Computed values

crystal	symmetry	method	result
LaMn3Si2	P6/mmm	DFT (PBEsol)	unit cell volume 90.59 Å³; number of atoms in the cell 6
TiNbSi4	P2_1/m	SevenNet-0 (machine-learned potential)	unit cell volume 177.1 Å³; number of formula units Z 2